First-principles data

Crystal & System & Method & Remark & Result \\
\hline
melt-quenched amorphous AlN (atomic ratio Al:N = 50:50) & Fe at the Al position (FeAl) & HSE06 & this method missed its lab check in oxides; a learned potential made the glass; only 2 of 6 sites gave a value & standard deviation of the site distribution of vertical levels for the -1 to -2 transition, referenced to the valence band top 0.12 eV \\
melt-quenched amorphous ZnSnO (atomic ratio Zn:Sn:O = 20:20:60) & O-site vacancy (VO) & HSE06 & this method missed its lab check; a learned potential made the glass & standard deviation of the site distribution of vertical levels for the +1 to +2 transition, referenced to the valence band top 0.20 eV; standard deviation of the site distribution of vertical levels for the 0 to +1 transition, referenced to the valence band top 0.39 eV \\
amorphous Hf2Si2O5N2 & N vacancy & HSE06 & this method missed its lab check in oxides; a learned potential made the glass; only 2 of 6 sites gave a value & standard deviation of the site distribution of vertical levels for the +1 to 0 transition, referenced to the valence band top 0.12 eV \\
melt-quenched amorphous TiO (atomic ratio Ti:O = 33.3:66.7) & Os at the Ti position (OsTi) & HSE06 & this method missed its lab check; a learned potential made the glass; only 3 of 6 sites gave a value & standard deviation of the site distribution of vertical levels for the -1 to -2 transition, referenced to the valence band top 0.04 eV \\
amorphous LaAlO3 & Co on Al's site & HSE06 & this method missed its lab check; a learned potential made the glass; only 3 of 6 sites gave a value; often inside a band & standard deviation of the site distribution of vertical levels for the 0 to +1 transition, referenced to the valence band top 0.06 eV \\
melt-quenched amorphous SiO (atomic ratio Si:O = 33.3:66.7) & Ge at the Si position (GeSi) & HSE06 & this method missed its lab check; a learned potential made the glass; HSE06 spreads holes too much in silica & standard deviation of the site distribution of vertical levels for the +1 to 0 transition, referenced to the valence band top 0.34 eV; standard deviation of the site distribution of vertical levels for the -1 to 0 transition, referenced to the valence band top 0.19 eV; standard deviation of the site distribution of vertical levels for the -2 to -1 transition, referenced to the valence band top 0.54 eV \\
amorphous Sc2O3 & O vacancy & HSE06 & this method missed its lab check; a learned potential made the glass & standard deviation of the site distribution of vertical levels for the +2 to +1 transition, referenced to the valence band top 0.20 eV; standard deviation of the site distribution of vertical levels for the +1 to +2 transition, referenced to the valence band top 0.30 eV; standard deviation of the site distribution of vertical levels for the +1 to 0 transition, referenced to the valence band top 0.15 eV; standard deviation of the site distribution of vertical levels for the 0 to +1 transition, referenced to the valence band top 0.27 eV; standard deviation of the site distribution of vertical levels for the -1 to 0 transition, referenced to the valence band top 0.11 eV; standard deviation of the site distribution of vertical levels for the -2 to -1 transition, referenced to the valence band top 0.20 eV \\
amorphous ZrO2 & interstitial Co & HSE06 & this method missed its lab check; a learned potential made the glass & standard deviation of the site distribution of vertical levels for the +3 to +2 transition, referenced to the valence band top 0.44 eV; standard deviation of the site distribution of vertical levels for the +2 to +1 transition, referenced to the valence band top 0.29 eV; standard deviation of the site distribution of vertical levels for the +1 to +2 transition, referenced to the valence band top 0.25 eV; standard deviation of the site distribution of vertical levels for the 0 to +1 transition, referenced to the valence band top 0.34 eV \\
melt-quenched amorphous YO (atomic ratio Y:O = 40:60) & W at the Y position (WY) & HSE06 & this method missed its lab check; a learned potential made the glass & standard deviation of the site distribution of vertical levels for the -1 to 0 transition, referenced to the valence band top 0.37 eV \\
melt-quenched amorphous CaMgSiO (atomic ratio Ca:Mg:Si:O = 10:10:20:60) & Cu at the Mg position (CuMg) & HSE06 & this method missed its lab check; a learned potential made the glass; HSE06 spreads holes too much in silica & standard deviation of the site distribution of vertical levels for the +1 to 0 transition, referenced to the valence band top 0.22 eV; standard deviation of the site distribution of vertical levels for the 0 to -1 transition, referenced to the valence band top 0.43 eV; standard deviation of the site distribution of vertical levels for the -1 to 0 transition, referenced to the valence band top 0.66 eV \\
melt-quenched amorphous HfO (atomic ratio Hf:O = 33.3:66.7) & Pb at the Hf position (PbHf) & HSE06 & this method missed its lab check; a learned potential made the glass & standard deviation of the site distribution of vertical levels for the +1 to 0 transition, referenced to the valence band top 0.33 eV; standard deviation of the site distribution of vertical levels for the 0 to -1 transition, referenced to the valence band top 0.26 eV; standard deviation of the site distribution of vertical levels for the -1 to 0 transition, referenced to the valence band top 0.32 eV; standard deviation of the site distribution of vertical levels for the -1 to -2 transition, referenced to the valence band top 0.14 eV; standard deviation of the site distribution of vertical levels for the -2 to -1 transition, referenced to the valence band top 0.51 eV \\
melt-quenched amorphous TaO (atomic ratio Ta:O = 28.6:71.4) & Cl interstitial (Cl$_{\mathrm{i}}$) & HSE06 & this method missed its lab check; a learned potential made the glass & standard deviation of the site distribution of vertical levels for the 0 to -1 transition, referenced to the valence band top 0.18 eV; standard deviation of the site distribution of vertical levels for the -1 to 0 transition, referenced to the valence band top 0.20 eV \\
melt-quenched amorphous LaO (atomic ratio La:O = 40:60) & electrons trapped by the film itself & HSE06 & this method missed its lab check; a learned potential made the glass & standard deviation of the site distribution of vertical levels for the -1 to 0 transition, referenced to the valence band top 0.12 eV; standard deviation of the site distribution of vertical levels for the -2 to -1 transition, referenced to the valence band top 0.11 eV \\
melt-quenched amorphous WO (atomic ratio W:O = 25:75) & P at the W position (PW) & HSE06 & this method missed its lab check; a learned potential made the glass; only 2 of 6 sites gave a value & standard deviation of the site distribution of vertical levels for the -1 to 0 transition, referenced to the valence band top 0.11 eV \\
amorphous HfAl2O5 & Cr on Al's site & HSE06 & this method missed its lab check; a learned potential made the glass & standard deviation of the site distribution of vertical levels for the +2 to +1 transition, referenced to the valence band top 0.43 eV; standard deviation of the site distribution of vertical levels for the +1 to 0 transition, referenced to the valence band top 0.52 eV; standard deviation of the site distribution of vertical levels for the 0 to +1 transition, referenced to the valence band top 0.28 eV; standard deviation of the site distribution of vertical levels for the -1 to 0 transition, referenced to the valence band top 0.38 eV \\
melt-quenched amorphous HfSiO (atomic ratio Hf:Si:O = 16.7:16.7:66.7) & F at the O position (FO) & HSE06 & this method missed its lab check; a learned potential made the glass & standard deviation of the site distribution of vertical levels for the 0 to +1 transition, referenced to the valence band top 0.85 eV; standard deviation of the site distribution of vertical levels for the -1 to 0 transition, referenced to the valence band top 1.32 eV \\
amorphous Ga2O3 & interstitial N & HSE06 & this method missed its lab check; a learned potential made the glass & standard deviation of the site distribution of vertical levels for the 0 to +1 transition, referenced to the valence band top 0.32 eV; standard deviation of the site distribution of vertical levels for the -1 to 0 transition, referenced to the valence band top 0.69 eV; standard deviation of the site distribution of vertical levels for the -3 to -2 transition, referenced to the valence band top 0.47 eV \\
melt-quenched amorphous ZrSiO (atomic ratio Zr:Si:O = 16.7:16.7:66.7) & Cl interstitial (Cl$_{\mathrm{i}}$) & HSE06 & this method missed its lab check; a learned potential made the glass & standard deviation of the site distribution of vertical levels for the 0 to -1 transition, referenced to the valence band top 0.39 eV \\
amorphous Al2SiO5 & N on O's site & HSE06 & this method missed its lab check; a learned potential made the glass; HSE06 spreads holes too much in silica; only 2 of 6 sites gave a value & standard deviation of the site distribution of vertical levels for the +1 to 0 transition, referenced to the valence band top 0.15 eV \\